Simulation summary

| Crystal | Space group | Theory | Result |
|---|---|---|---|
| V7Te12 | C2/m | r2SCAN+rVV10 | unit-cell volume 955.3 Å³; number of formula units Z 2 |
| CaHfIr2 | Cmcm | r2SCAN+rVV10 | unit-cell volume (16 atoms) 303.4 Å³ |
| Bi1 Ca2 Li1 O4 | P4/mmm | PW91 | unit-cell volume 120.6 Å³; number of atoms in the cell 8; volume per atom 15.07 Å³ |
| Ca1 Ge1 Zn1 | Pnma | r2SCAN | unit-cell volume 243.8 Å³; number of atoms in the cell 12; volume per atom 20.32 Å³ |
| cerium tetraboride (CeB$_4$) | P4/mbm | vdW-DF2 | unit-cell volume (20 atoms) 220.0 Å³ |
| Na4 O1 Pt2 | I4/mmm | r2SCAN | unit-cell volume (Z = 2) 221.6 Å³; volume per atom 15.83 Å³ |
| Cu3 Fe2 Ge1 | P6$_3$/mmc | PBEsol | unit-cell volume (12 atoms) 146.3 Å³ |
| C$_8$H$_4$Cr$_2$O$_8$P$_2$ | Cmce | LDA+U | unit-cell volume (Z = 4) 1155 Å³ |
| Hg3 S4 Sn1 | P-43m | HISS | unit-cell volume (Z = 1) 218.2 Å³ |
| Ba1 Cu16 Se32 Si8 Sr7 | I222 | r2SCANh | unit-cell volume 3041 Å³; number of atoms in the cell 128 |
| C2 Nb1 Ta2 V1 | P3m1 | PBEsol | unit-cell volume (Z = 1) 77.74 Å³; volume per atom 12.96 Å³ |
| Au9 Ca3 Sb2 | Immm | r2SCAN | unit-cell volume (Z = 2) 616.3 Å³ |
| Al1 Fe1 Mn1 Mo1 | F-43m | r2SCAN | unit-cell volume (16 atoms) 196.7 Å³ |
| HfCoP | Pnma | PBEsol | unit-cell volume (12 atoms) 158.4 Å³ |
| Ge9 Sn1 | R3m | GFN1-xTB (tight binding) | unit-cell volume (hexagonal axes) 752.3 Å³; number of atoms in the cell 30 |
| As4 Ca2 Mg1 Mn4 O4 Sm2 | I4/mmm | r2SCAN | unit-cell volume (Z = 2) 580.0 Å³ |